{"compound": "La₃CoO₆", "space_group": "Cmc2₁, no. 36", "method": "r²SCAN+U", "bulk modulus [GPa]": 117}
{"compound": "K₂Na₂ZnP₂", "space_group": "R3̄m, no. 166", "method": "r2SCAN meta-GGA", "bulk modulus [GPa]": 20}